DFT results

- BaSr$_{2}$SnN in P4/mmm: r2SCAN+rVV10 unscreened Drude ħω_p 3.00 eV, unscreened plasma energy (minimum over polarisation directions) 2.67 eV, lowest-energy plasmon 1.41 eV, extent of the optically clear region above the plasmon energy 0.00 eV, solar energy absorption of an opaque layer 65 %, visible light transmission (VLT) through a 10 nm film 57 %
- MgTi$_{3}$O$_{6}$ in R$\bar{3}$: r2SCAN+U shifted to the HSE06 gap refractive index at 589 nm (E ⊥ c) 2.55, refractive index along the c axis at 589 nm 1.80
- Fe$_{2}$Ni$_{7}$ in P$\bar{3}$1m: r²SCAN spontaneous magnetization 1.28 T, spin polarisation at the Fermi level -65 %
- BaSrCa$_{2}$Ni in P4/mmm: r²SCAN logarithmic derivative of the magnetic moment with respect to volume 0.78, bulk modulus under hydrostatic loading 20.5 GPa
- Pb$_{3}$CdS$_{2}$Se$_{2}$ in R$\bar{3}$m, (11$\bar{2}$0)-oriented surface, thickness t = 10.4 Å: HSE surface electron affinity 3.9 eV
- Rb$_{3}$K(SeO$_{3}$)$_{2}$ in P$\bar{3}$m1: r²SCAN E$_{hull}$ 0.0 meV atom⁻¹, atomization energy per atom 3.70 eV per atom, density 3.65 g/cc
- LiBi$_{2}$PtO$_{6}$ in P2$_{1}$/c: r²SCAN total spin magnetic moment with spin-orbit coupling 0.00 μB per formula unit
- Sr$_{5}$Bi$_{6}$NiO$_{12}$Br$_{6}$ in Amm2: HSE calculated bandgap 3.3 eV
- SnO2, Ti migration by the interstitial mechanism, rutile, charge +3, unpaired electrons: 1: r²SCAN (remark: At the lowest form or the saddle a carrier is only weakly bound, and spreads over much of the supercell; this method missed its lab check) ΔE$_{m}$ ([0 0 1] direction) 0.62 eV
- glassy C:H (74 at.% C and 26 at.% H, density 2.630 g/cm³): r2SCAN+rVV10 (remark: a learned potential made the glass; the glass is under strong stress) Cahill-Pohl minimum thermal conductivity at room temperature 2.0 W m⁻¹ K⁻¹, high-T Cahill-Watson-Pohl minimum thermal conductivity 5.4 W m⁻¹ K⁻¹, longitudinal wave velocity 14.1 km s⁻¹, transverse sound velocity 8.42 km s⁻¹
- Y$_{4}$Pd$_{3}$Ga$_{16}$ in P4/mmm: r²SCAN unscreened Drude ħω_p 3.69 eV, unscreened plasma energy (minimum over polarisation directions) 2.45 eV, lowest-energy plasmon 14.18 eV, −Re(ε)/Im(ε) at a wavelength of 633 nm 0.15, solar energy absorption of an opaque layer 36 %, visible light transmission (VLT) through a 10 nm film 15 %
- Sn$_{6}$SiO$_{8}$ in P6$_{3}$mc: r²SCAN n$_{o}$ 2.276, refractive index n$_{c}$ (E ∥ c) 2.243
- ScCo$_{4}$Al$_{3}$ in P4/mmm: r²SCAN EFG tensor eigenvalue V$_{zz}$ for Sc 0.26 ×10²¹ V/m², scandium electric field gradient (EFG) asymmetry parameter 0.52, modulus of the scandium nuclear quadrupole coupling e²Qq/h 1.37 MHz, Sc NQR frequency ν$_{NQR}$ (highest line) 0.285 MHz, EFG tensor eigenvalue V$_{zz}$ for Co 1.25 ×10²¹ V/m², cobalt electric field gradient (EFG) asymmetry parameter 0.29
- NH$_{4}$AgMoS$_{4}$ in I$\bar{4}$, conduction-band electrons: HSE06 + SOC maximum power factor per unit relaxation time (PF/τ) for Seebeck magnitudes ≥ 100 μV/K at room temperature 7.7 ×10¹⁰ W/(m K² s)
- Sr5(BO3)3Br in C2221: r²SCAN (remark: without LO-TO splitting) maximum zone-center phonon frequency (no LO-TO splitting) 1304 cm⁻¹
- Ti3Zn3N in Fd-3m, neutral Zn vacancy, site 16c at 0 0 0, Zn-rich: r²SCAN defect formation energy 1.7 eV
- C$_{17}$H$_{13}$N$_{3}$O in P$\bar{1}$: r2SCAN+rVV10 N 2p orbital occupancy per atom 3.3, band center ε_2p − E$_{VBM}$ of occupied N states -4.69 eV
- TaCrC in P3m1, (11$\bar{2}$0) plane strained biaxially by -0.75%: PET-OMat-S (machine-learned potential) lowest optical phonon frequency at Γ (imaginary shown as negative) 173.1 cm⁻¹
- Mn$_{5}$Al$_{2}$B$_{2}$ in Cmce: r²SCAN second-order elastic constant C$_{11}$ 202 GPa, second-order elastic constant C$_{12}$ 79.4 GPa, second-order elastic constant C$_{13}$ 78.2 GPa, second-order elastic constant C$_{22}$ 281 GPa, second-order elastic constant C$_{23}$ 19.9 GPa, second-order elastic constant C$_{33}$ 265 GPa
- GaAl2N3 in Cmc21: r²SCAN mean atomic volume 11 Å³ per atom
- Ni2Rh2IrPt2 in C2/m: r²SCAN second-order elastic constant C$_{11}$ 396 GPa, second-order elastic constant C$_{12}$ 198 GPa, second-order elastic constant C$_{13}$ 140 GPa, second-order elastic constant C$_{22}$ 350 GPa, second-order elastic constant C$_{23}$ 212 GPa, second-order elastic constant C$_{33}$ 372 GPa
- NiHfCl6 in P-31c: r2SCAN+U+rVV10 modulus of the hafnium nuclear quadrupole coupling e²Qq/h 180 MHz, Hf NQR frequency ν$_{NQR}$ (highest line) 38.5 MHz, EFG tensor eigenvalue V$_{zz}$ for Cl -7.52 ×10²¹ V/m², chlorine electric field gradient (EFG) asymmetry parameter 0.45, modulus of the chlorine nuclear quadrupole coupling e²Qq/h 14.8 MHz, Cl NQR frequency ν$_{NQR}$ (highest line) 7.67 MHz
- SiTe$_{2}$ in I$\bar{4}$2d, (101)-oriented surface, terminated by half a plane of Te, with Te and Si beneath, from the bulk band edges: HSE surface electron affinity 4.3 eV
- Na$_{2}$CeP$_{2}$ in P$\bar{3}$m1: r²SCAN electron effective mass m$_{n}$* (density of states) 25 m_e, effective density of states for electrons at room temperature 3.1e+21 per cm³, energy distance from the lowest conduction band to the next 0.03 eV, effective mass (holes) 1.8 m_e, hole density-of-states effective mass 8.5 m_e, N$_{V}$ (300 K) 6.2e+20 per cm³
- C13H14F3NO3 in P21: r2SCAN+rVV10 nearest-neighbour H–O distance 0.99 Å, nearest-neighbour H–N distance 1.02 Å, nearest-neighbour C–H distance 1.08 Å, nearest-neighbour C–O distance 1.22 Å, nearest-neighbour C–F distance 1.34 Å, minimum C–C interatomic distance 1.39 Å
- Ca9CdO10 in C2/m: r²SCAN Cd 4d orbital occupancy per atom 10, band center ε_4d − E$_{VBM}$ of occupied Cd states -6.37 eV, O 2p orbital occupancy per atom 5.4, band center ε_2p − E$_{VBM}$ of occupied O states -1.09 eV
- Hf$_{2}$TaNbC$_{4}$ in P2/m: r²SCAN nearest-neighbour Ta–C distance 2.24 Å, nearest-neighbour Nb–C distance 2.25 Å, nearest-neighbour Hf–C distance 2.29 Å
- Zr$_{5}$In$_{6}$ in Immm: r²SCAN Zr 4d orbital occupancy per atom 3.2, mean energy of the filled zirconium 4d states measured from the Fermi level -1.63 eV, In 5s orbital occupancy per atom 1.1, mean energy of the filled indium 5s states measured from the Fermi level -6.10 eV, In 5p orbital occupancy per atom 2.2, mean energy of the filled indium 5p states measured from the Fermi level -2.80 eV
- Ca$_{2}$MgAs$_{2}$ in Cmc2$_{1}$, substitutional Li impurity at the Mg site (Li$_\text{Mg}$), under the most favorable growth conditions for the defect: r2SCAN+rVV10 with HSE06 band edges formation energy in the 0 charge state with the Fermi level at the valence band maximum 1.08 eV, formation energy in the -1 charge state with the Fermi level at the valence band maximum 1.12 eV
- BaAlNbO$_{5}$ in C2/c, substitutional W impurity at the Nb site (W$_\text{Nb}$): r2SCAN with HSE06 band edges unpaired-spin count for q = +1 0.00, unpaired-spin count for q = 0 1, unpaired-spin count for q = -1 2
- Co$_{2}$VSe$_{4}$ in C2/m: r2SCAN + SOC spin magnetisation 0.28 T
- OsOF$_{5}$ in Pnma: r2SCAN+rVV10 EFG tensor eigenvalue V$_{zz}$ for O -8.40 ×10²¹ V/m², oxygen electric field gradient (EFG) asymmetry parameter 0.00, modulus of the oxygen nuclear quadrupole coupling e²Qq/h 5.20 MHz, O NQR frequency ν$_{NQR}$ (highest line) 1.56 MHz